{"formula": "hexagonal titanium palladium silicide TiPdSi", "sg": "P6_3mc", "xc": "MACE-MPA-0 (machine-learned potential)", "remark": "doubtful: it relaxed to a cell whose proportions differ from the given one's by over 8%", "enthalpy of formation [eV/atom]": -0.75}
{"formula": "FeRuP", "sg": "Pnma", "xc": "r2SCAN", "electronic DOS at the Fermi energy [per eV per atom]": 0.51}